zinc-blende magnesium selenide ((111) biaxial strain, ε = +1.5%) was studied in PBEsol+D3, where its lowest ω_opt(Γ) (< 0 if imaginary) equals 279.2 cm^-1.